Formula	Space group	Theory	Lowest Γ-point phonon frequency excluding acoustic modes (imaginary reported as negative) [cm^-1]
Ga5P4Bi	R3m, no. 160	DFT-r2SCAN	31.39